SrCaAl4Po8 in P422 was studied in PET-MAD-S 1.6 (machine-learned potential), where its unit-cell volume (14 atoms) equals 495.6 Å³ and its volume per atom equals 35.40 Å³.
Within CHGNet 0.3.0 (machine-learned potential), scheelite SrWO4 in I41/a is found to have a unit-cell volume (24 atoms) of 367.0 Å³.
Within r2SCAN, Ti2ScNaO6 in R3 is found to have a unit-cell volume (hexagonal axes, 30 atoms) of 327.6 Å³.
Within r2SCAN, AlGaPAs in R3m is found to have a unit-cell volume (hexagonal axes) of 258.8 Å³ and a number of atoms in the cell of 12.
HgCuBa2O4 in P4/mmm was studied in r2SCAN, where its unit-cell volume equals 145.6 Å³, its number of formula units Z equals 1 and its volume per atom equals 18.20 Å³.
Al6MgTe2 in P-4m2 was studied in PBEsol, where its unit-cell volume equals 199.6 Å³ and its number of atoms in the cell equals 9.
GeIn2S2Te2 in I-4m2 was studied in PET-OMat-S (machine-learned potential), where its unit-cell volume equals 371.8 Å³, its number of atoms in the cell equals 14 and its volume per atom equals 26.56 Å³.
Within SevenNet-0 (machine-learned potential), MoHfN2 in Pmm2 is found to have a unit-cell volume of 43.49 Å³ and a number of formula units Z of 1.
Within PET-OMAD-S (machine-learned potential), NiBaS3 in P63/mmc is found to have a unit-cell volume of 203.3 Å³ and a number of atoms in the cell of 10.
Within MACE-MPA-0+D3(BJ) (machine-learned potential), BeS in R-3m is found to have a unit-cell volume (hexagonal axes, Z = 6) of 173.2 Å³.
Within r2SCAN, RuWNbTa in F-43m is found to have a unit-cell volume of 260.0 Å³ and a number of atoms in the cell of 16.
Within HSE06, PtLaSb in Cmcm is found to have a unit-cell volume of 303.1 Å³ and a number of atoms in the cell of 12.
InPt4TiSi in P4/mmm was studied in r2SCAN, where its unit-cell volume equals 112.2 Å³ and its number of formula units Z equals 1.
AgGaSeTe in I212121 was studied in PBEsol, where its unit-cell volume equals 431.5 Å³ and its number of atoms in the cell equals 16.
Within r2SCAN, TaAgBa2O5 in Cmcm is found to have a unit-cell volume of 623.9 Å³, a number of atoms in the cell of 36 and a volume per atom of 17.33 Å³.
Within PET-OMat-S (machine-learned potential), CuAu3 in Pm-3m is found to have a unit-cell volume of 65.91 Å³ and a number of atoms in the cell of 4.
Ru2MoCN2 in P3m1 was studied in PBEsol, where its unit-cell volume equals 59.80 Å³ and its number of formula units Z equals 1.
Sc3LaO6 in P63/m was studied in r2SCAN, where its unit-cell volume equals 272.2 Å³, its number of formula units Z equals 2 and its volume per atom equals 13.61 Å³.
NiFe2B2 in P4/mbm was studied in r2SCAN, where its unit-cell volume equals 86.00 Å³ and its number of formula units Z equals 2.
bcc Cr was studied in r2SCAN+rVV10, where its unit-cell volume equals 22.29 Å³ and its number of atoms in the cell equals 2.
Within vdW-DF-cx, AlCo3Zr2 in R-3m is found to have a unit-cell volume (hexagonal axes, 18 atoms) of 251.8 Å³ and a volume per atom of 13.99 Å³.
Cu5PdLa2 in P21/m was studied in r2SCAN, where its unit-cell volume equals 286.4 Å³, its number of formula units Z equals 2 and its volume per atom equals 17.90 Å³.
V12Zr2P7 in P-6 was studied in PBEsol, where its unit-cell volume (21 atoms) equals 274.9 Å³.
PbSc4C2S in P-6m2 was studied in r2SCAN, where its unit-cell volume equals 136.7 Å³ and its number of atoms in the cell equals 8.